Calculated properties

Q: What does NEVPT2 give for InAlTeO6 in P312 (ion: Cr3+, site: In)?
A: The position of the Cr³⁺ ⁴T_2 absorption band is 1.56 eV and the Cr(III) ⁴T1(F) vertical excitation energy is 2.47 eV.